DFT results

Compound & Symmetry & Functional & Remark & Result \\
\hline
lutetium copper iron oxide Lu$_2$CuFeO$_5$ & P31m, No. 157 & r²SCAN+U & - & volume of the conventional unit cell (Z = 3) 354.8 Å³ \\
Y-Sc-Ag compound YSc$_2$Ag & Pnma, No. 62 & r2SCAN & - & volume of the conventional unit cell (16 atoms) 394.6 Å³; volume per atom 24.66 Å³ \\
CsSr2O6I & R3 & PBEsol & - & volume of the conventional unit cell (hexagonal axes, Z = 3) 533.1 Å³ \\
CaMn$_2$GeN$_4$ & P3$_1$21, No. 152 & r2SCAN & - & volume of the conventional unit cell 295.0 Å³; number of formula units Z 3 \\
manganese(II) telluride & F-43m, No. 216 & r2SCAN & not the ground state & volume of the conventional unit cell 259.7 Å³; number of formula units Z 4 \\
diamond (carbon) & - & PBE & - & volume of the conventional unit cell 45.53 Å³; number of atoms in the cell 8 \\
yttrium scandium aluminum nitride Y$_2$Sc$_5$AlN$_8$ & C222, No. 21 & PET-OMat-S (machine-learned potential) & - & volume of the conventional unit cell 386.7 Å³; number of formula units Z 2; volume per atom 12.09 Å³ \\
RuK2SbO6 & R-3, no. 148 & r2SCAN & - & volume of the conventional unit cell (hexagonal axes, 60 atoms) 898.8 Å³ \\
VCo3Ga2 & Cmmm & r²SCAN+rVV10 & - & volume of the conventional unit cell (Z = 2) 139.4 Å³ \\
Ba4N2HBr & R-3m & r2SCAN & - & volume of the conventional unit cell (hexagonal axes) 639.6 Å³; number of formula units Z 3; volume per atom 26.65 Å³ \\
hafnium tantalum aluminum carbide Hf$_3$TaAl$_2$C$_2$ & P3m1, No. 156 & SOGGA & - & volume of the conventional unit cell (Z = 1) 124.4 Å³ \\
cadmium indium bromide CdInBr$_3$ & Pnma, No. 62 & MACE-MPA-0 (machine-learned potential) & - & volume of the conventional unit cell (Z = 4) 660.1 Å³ \\
gadolinium copper arsenide GdCuAs$_2$ & P4/nmm, No. 129 & r2SCAN & - & volume of the conventional unit cell (Z = 2) 152.2 Å³ \\
Ca$_2$Cd$_3$Se$_4$Te & Cm, No. 8 & SevenNet-l3i5 (machine-learned potential) & - & volume of the conventional unit cell 522.1 Å³; number of atoms in the cell 20 \\
zinc-blende Si$_{0.5}$Ge$_{0.5}$ & - & optB86b-vdW & - & volume of the conventional unit cell (8 atoms) 172.6 Å³ \\
Lu2Cu3In & P63/mmc & r2SCAN & - & volume of the conventional unit cell (12 atoms) 213.4 Å³ \\
lithium tungsten oxide LiW$_3$O$_8$ & P-1, No. 2 & r2SCAN & - & volume of the conventional unit cell (Z = 2) 265.4 Å³ \\
PtWS$_2$Te$_2$ & P3m1, No. 156 & rev-vdW-DF2 & - & volume of the conventional unit cell 132.3 Å³; number of formula units Z 1; volume per atom 22.05 Å³ \\
Cr2AlB & P63/mmc & r2SCAN & - & volume of the conventional unit cell 89.92 Å³; number of atoms in the cell 8; volume per atom 11.24 Å³ \\
La-Pt-Zn compound La$_3$Pt$_4$Zn$_4$ & Immm, No. 71 & r2SCAN & - & volume of the conventional unit cell 449.0 Å³; number of formula units Z 2; volume per atom 20.41 Å³ \\
Li2PbGeS4 & I-42m & r2SCAN & - & volume of the conventional unit cell 334.9 Å³; number of atoms in the cell 16 \\
BaMnSn2 & I4/mmm & PBEsol & - & volume of the conventional unit cell (Z = 4) 468.9 Å³ \\
molybdenum(VI) oxide & P6/mmm, No. 191 & PET-OMat-S (machine-learned potential) & - & volume of the conventional unit cell 43.58 Å³; number of formula units Z 1; volume per atom 10.90 Å³ \\
lanthanum palladium boride LaPd$_3$B & Pm-3m, No. 221 & LAK & - & volume of the conventional unit cell 89.76 Å³; number of formula units Z 1 \\